[DFT (r2SCAN)] Ti6Sb2N [P-3m1]: crystallographic density Dx = 6.29 g cm⁻³, atomization energy per atom = 5.03 eV per atom, electronic density of states at the Fermi level N(EF) = 0.945 per eV per atom
[DFT (r2SCAN)] HfTiPt6 [P4/mmm]: enthalpy of formation = -1.03 eV per atom